First-principles data

Formula  Space group  Method  Image contrast of the mask's dense lines [%]  two-pitch best-focus delta of the mask [nm]
tetragonal Ti2WGa  P4/mmm  Meep, on r2SCAN  91.6  11.3